Computed values

r2SCAN+rVV10 predicts that rucklidgeite (Bi₂PbTe₄) has a unit cell volume (hexagonal axes, Z = 3) of 730.1 Å³.